[r2SCAN] scheelite-type LiBiF4, 300 K: frequency below which heat is carried (50%) = 34 cm-1, frequency below which heat is carried (90%) = 191 cm-1
[r2SCAN+rVV10] C15H6F3NO6S in P-1: energy of formation = -0.48 eV/atom
[r2SCAN] monoclinic Ta3WCoNi3B4 in Pm, monoclinic: shear modulus = 193 GPa, Young's modulus = 477 GPa
[r2SCAN+rVV10 and r2SCAN] tetragonal Ba4Ga4SnSe12 in P-421c, tetragonal: largest shear thickness coupling k2 = 0.3 %, largest clamped film e31f = 0.18 C/m², largest harvesting figure = 0.31 GPa
[r2SCAN] GdBi2O4I in P4/mmm, (001) surface, ending in half a plane of I over Bi, from the bulk band edges: surface ionization energy = 6.82 eV
[r2SCAN] monoclinic Sr2ZnGa2 in C2/m, monoclinic: shear modulus = 23.0 GPa, Young's modulus = 57.2 GPa, Poisson ratio = 0.25, density = 4.81 g/cm³, hydrostatic bulk modulus = 37.3 GPa, universal anisotropy index = 0.42
[r2SCAN] orthorhombic La2WO6 in Pmn21, orthorhombic, La/W site exchange, charge: 0: energy to exchange two nearby atoms = 2.96 eV
[r2SCAN] orthorhombic Mg2Ag3Sn2 in Immm, orthorhombic: width of hyperbolic range = 0.00 eV, mean interband ε2 from 800 to 2500 nm = 34